Computed values

Q: What does HSE06 give for HfZr2AuN (P4/mmm)?
A: The unit cell volume is 86.29 Å³ and the number of formula units Z is 1.